{"formula": "CaScPt2Al", "sg": "I-4m2", "xc": "r²SCAN", "bare Drude plasma energy [eV]": 4.13, "lowest plasmon energy [eV]": 12.97, "Q_LSP (−ε′/ε″) at 633 nm": 0.06, "fraction of incident sunlight absorbed by an opaque specimen [%]": 46, "visible transmittance T_vis at a film thickness of 10 nm [%]": 40, "width of the hyperbolic region [eV]": 0.00}
{"formula": "LaAg2In2", "sg": "I4/mmm", "xc": "r²SCAN", "bare Drude plasma energy [eV]": 5.16, "minimum Drude plasma frequency over polarization directions [eV]": 4.75, "lowest plasmon energy [eV]": 10.60, "Q_LSP (−ε′/ε″) at 633 nm": 0.44, "fraction of incident sunlight absorbed by an opaque specimen [%]": 40, "visible transmittance T_vis at a film thickness of 10 nm [%]": 41}
{"formula": "GaRu5Hf2Si2", "sg": "P4/mbm", "xc": "r²SCAN", "bare Drude plasma energy [eV]": 2.65, "minimum Drude plasma frequency over polarization directions [eV]": 1.79, "lowest plasmon energy [eV]": 21.30, "fraction of incident sunlight absorbed by an opaque specimen [%]": 51, "visible transmittance T_vis at a film thickness of 10 nm [%]": 21, "width of the hyperbolic region [eV]": 0.00}
{"formula": "hexagonal Laves phase Be2W", "xc": "r²SCAN", "bare Drude plasma energy [eV]": 3.46, "minimum Drude plasma frequency over polarization directions [eV]": 3.07, "lowest plasmon energy [eV]": 23.31, "fraction of incident sunlight absorbed by an opaque specimen [%]": 42, "visible transmittance T_vis at a film thickness of 10 nm [%]": 17, "width of the hyperbolic region [eV]": 0.00}
{"formula": "AlCuEr", "sg": "P-62m", "xc": "r²SCAN", "bare Drude plasma energy [eV]": 4.07, "minimum Drude plasma frequency over polarization directions [eV]": 3.71, "lowest plasmon energy [eV]": 14.62, "Q_LSP (−ε′/ε″) at 633 nm": 0.08, "fraction of incident sunlight absorbed by an opaque specimen [%]": 42, "visible transmittance T_vis at a film thickness of 10 nm [%]": 24}
{"formula": "AuAgMg2", "sg": "P4/mmm", "xc": "r²SCAN", "bare Drude plasma energy [eV]": 8.35, "minimum Drude plasma frequency over polarization directions [eV]": 8.18, "lowest plasmon energy [eV]": 7.87, "Q_LSP (−ε′/ε″) at 633 nm": 2.1, "fraction of incident sunlight absorbed by an opaque specimen [%]": 15, "visible transmittance T_vis at a film thickness of 10 nm [%]": 30}
{"formula": "Ca2Pt3AlSi4", "sg": "P-4m2", "xc": "r²SCAN", "bare Drude plasma energy [eV]": 5.17, "minimum Drude plasma frequency over polarization directions [eV]": 3.90, "lowest plasmon energy [eV]": 17.03, "Q_LSP (−ε′/ε″) at 633 nm": 0.52, "fraction of incident sunlight absorbed by an opaque specimen [%]": 40, "visible transmittance T_vis at a film thickness of 10 nm [%]": 42}
{"formula": "Ga2CuTi", "sg": "P4/mmm", "xc": "r²SCAN", "bare Drude plasma energy [eV]": 4.78, "minimum Drude plasma frequency over polarization directions [eV]": 4.51, "lowest plasmon energy [eV]": 15.85, "fraction of incident sunlight absorbed by an opaque specimen [%]": 48, "visible transmittance T_vis at a film thickness of 10 nm [%]": 23, "width of the hyperbolic region [eV]": 0.00}
{"formula": "InNbTi", "sg": "C2/m", "xc": "r²SCAN", "bare Drude plasma energy [eV]": 3.06, "minimum Drude plasma frequency over polarization directions [eV]": 2.32, "lowest plasmon energy [eV]": 16.00, "fraction of incident sunlight absorbed by an opaque specimen [%]": 44, "visible transmittance T_vis at a film thickness of 10 nm [%]": 19, "width of the hyperbolic region [eV]": 0.00}
{"formula": "La2Pd3As", "sg": "Fmmm", "xc": "r²SCAN", "bare Drude plasma energy [eV]": 2.14, "minimum Drude plasma frequency over polarization directions [eV]": 1.22, "lowest plasmon energy [eV]": 10.56, "fraction of incident sunlight absorbed by an opaque specimen [%]": 48, "visible transmittance T_vis at a film thickness of 10 nm [%]": 29, "width of the hyperbolic region [eV]": 0.00}
{"formula": "Zn4Au5Mn", "sg": "P4/mmm", "xc": "r²SCAN", "bare Drude plasma energy [eV]": 7.98, "minimum Drude plasma frequency over polarization directions [eV]": 7.22, "Q_LSP (−ε′/ε″) at 633 nm": 1.4, "fraction of incident sunlight absorbed by an opaque specimen [%]": 20, "visible transmittance T_vis at a film thickness of 10 nm [%]": 33, "width of the hyperbolic region [eV]": 0.00}
{"formula": "Cu6SrSi4", "sg": "P-6m2", "xc": "r²SCAN", "bare Drude plasma energy [eV]": 4.90, "minimum Drude plasma frequency over polarization directions [eV]": 4.43, "lowest plasmon energy [eV]": 16.16, "Q_LSP (−ε′/ε″) at 633 nm": 0.61, "fraction of incident sunlight absorbed by an opaque specimen [%]": 33, "visible transmittance T_vis at a film thickness of 10 nm [%]": 28}
{"formula": "WNb", "sg": "P4/nmm", "xc": "r²SCAN", "bare Drude plasma energy [eV]": 7.60, "minimum Drude plasma frequency over polarization directions [eV]": 7.40, "lowest plasmon energy [eV]": 14.68, "Q_LSP (−ε′/ε″) at 633 nm": 0.12, "fraction of incident sunlight absorbed by an opaque specimen [%]": 34, "visible transmittance T_vis at a film thickness of 10 nm [%]": 19}
{"formula": "Zr3C2Sb", "sg": "P6_3/mmc", "xc": "r²SCAN", "bare Drude plasma energy [eV]": 4.70, "minimum Drude plasma frequency over polarization directions [eV]": 3.07, "lowest plasmon energy [eV]": 18.90, "Q_LSP (−ε′/ε″) at 633 nm": 0.35, "fraction of incident sunlight absorbed by an opaque specimen [%]": 42, "visible transmittance T_vis at a film thickness of 10 nm [%]": 34}
{"formula": "GaIrCoNb", "sg": "I-4m2", "xc": "r²SCAN", "bare Drude plasma energy [eV]": 2.44, "minimum Drude plasma frequency over polarization directions [eV]": 1.68, "lowest plasmon energy [eV]": 16.35, "fraction of incident sunlight absorbed by an opaque specimen [%]": 43, "visible transmittance T_vis at a film thickness of 10 nm [%]": 16, "width of the hyperbolic region [eV]": 0.00}
{"formula": "SnCuTi", "sg": "I4/mmm", "xc": "r²SCAN", "bare Drude plasma energy [eV]": 3.36, "minimum Drude plasma frequency over polarization directions [eV]": 2.63, "lowest plasmon energy [eV]": 15.57, "Q_LSP (−ε′/ε″) at 633 nm": 0.03, "fraction of incident sunlight absorbed by an opaque specimen [%]": 48, "visible transmittance T_vis at a film thickness of 10 nm [%]": 29}
{"formula": "Bi3As", "sg": "R3m", "xc": "r2SCAN+rVV10", "bare Drude plasma energy [eV]": 1.83, "minimum Drude plasma frequency over polarization directions [eV]": 1.73, "lowest plasmon energy [eV]": 14.86, "Q_LSP (−ε′/ε″) at 633 nm": 0.13, "fraction of incident sunlight absorbed by an opaque specimen [%]": 30, "visible transmittance T_vis at a film thickness of 10 nm [%]": 8}
{"formula": "Zr2GaC", "sg": "R3m", "xc": "r²SCAN", "bare Drude plasma energy [eV]": 3.92, "minimum Drude plasma frequency over polarization directions [eV]": 1.81, "lowest plasmon energy [eV]": 16.44, "fraction of incident sunlight absorbed by an opaque specimen [%]": 49, "visible transmittance T_vis at a film thickness of 10 nm [%]": 33, "width of the hyperbolic region [eV]": 0.08}
{"formula": "Ga2CuPd4Ca", "sg": "R-3m", "xc": "r²SCAN", "bare Drude plasma energy [eV]": 5.71, "minimum Drude plasma frequency over polarization directions [eV]": 4.51, "lowest plasmon energy [eV]": 11.84, "Q_LSP (−ε′/ε″) at 633 nm": 0.38, "fraction of incident sunlight absorbed by an opaque specimen [%]": 34, "visible transmittance T_vis at a film thickness of 10 nm [%]": 34}
{"formula": "Y2Al3", "sg": "Immm", "xc": "r²SCAN", "bare Drude plasma energy [eV]": 4.13, "minimum Drude plasma frequency over polarization directions [eV]": 2.56, "lowest plasmon energy [eV]": 13.55, "Q_LSP (−ε′/ε″) at 633 nm": 0.02, "fraction of incident sunlight absorbed by an opaque specimen [%]": 45, "visible transmittance T_vis at a film thickness of 10 nm [%]": 25}
{"formula": "Pt3PdSc2Si4", "sg": "P-4m2", "xc": "r²SCAN", "bare Drude plasma energy [eV]": 4.62, "minimum Drude plasma frequency over polarization directions [eV]": 4.34, "lowest plasmon energy [eV]": 19.06, "fraction of incident sunlight absorbed by an opaque specimen [%]": 45, "visible transmittance T_vis at a film thickness of 10 nm [%]": 33, "width of the hyperbolic region [eV]": 0.00}
{"formula": "Au4Ba2Ge3As", "sg": "P-4m2", "xc": "r²SCAN", "bare Drude plasma energy [eV]": 4.02, "minimum Drude plasma frequency over polarization directions [eV]": 2.26, "lowest plasmon energy [eV]": 11.56, "Q_LSP (−ε′/ε″) at 633 nm": 0.26, "fraction of incident sunlight absorbed by an opaque specimen [%]": 41, "visible transmittance T_vis at a film thickness of 10 nm [%]": 35}
{"formula": "Ba3In4Al2", "sg": "C2/m", "xc": "r²SCAN", "bare Drude plasma energy [eV]": 2.83, "minimum Drude plasma frequency over polarization directions [eV]": 1.66, "lowest plasmon energy [eV]": 9.82, "fraction of incident sunlight absorbed by an opaque specimen [%]": 54, "visible transmittance T_vis at a film thickness of 10 nm [%]": 42, "width of the hyperbolic region [eV]": 0.00}
{"formula": "Mn2CoS4", "sg": "Fd-3m", "xc": "r²SCAN", "bare Drude plasma energy [eV]": 2.16, "lowest plasmon energy [eV]": 20.62, "fraction of incident sunlight absorbed by an opaque specimen [%]": 61, "visible transmittance T_vis at a film thickness of 10 nm [%]": 46, "average imaginary part of the interband relative permittivity (800–2500 nm)": 16}
{"formula": "Pr3Tl5", "sg": "Cmcm", "xc": "r²SCAN", "bare Drude plasma energy [eV]": 2.65, "minimum Drude plasma frequency over polarization directions [eV]": 2.41, "lowest plasmon energy [eV]": 11.13, "Q_LSP (−ε′/ε″) at 633 nm": 0.02, "fraction of incident sunlight absorbed by an opaque specimen [%]": 41, "visible transmittance T_vis at a film thickness of 10 nm [%]": 21}
{"formula": "PdNi3Hf4", "sg": "Pmm2", "xc": "r²SCAN", "bare Drude plasma energy [eV]": 3.53, "minimum Drude plasma frequency over polarization directions [eV]": 3.29, "lowest plasmon energy [eV]": 14.80, "Q_LSP (−ε′/ε″) at 633 nm": 0.00, "fraction of incident sunlight absorbed by an opaque specimen [%]": 41, "visible transmittance T_vis at a film thickness of 10 nm [%]": 25}
{"formula": "PrMo2Si2C", "sg": "P4/mmm", "xc": "r²SCAN", "bare Drude plasma energy [eV]": 3.90, "minimum Drude plasma frequency over polarization directions [eV]": 3.69, "lowest plasmon energy [eV]": 17.64, "fraction of incident sunlight absorbed by an opaque specimen [%]": 45, "visible transmittance T_vis at a film thickness of 10 nm [%]": 25, "width of the hyperbolic region [eV]": 0.00}